1. CsLiZn2Br6 in P1: r2SCAN+rVV10 volume of the unit cell 300.1 Å³, number of atoms in the cell 10
2. Ru5Ni in P-6m2: DFT (PBEsol) volume of the conventional unit cell (Z = 1) 77.49 Å³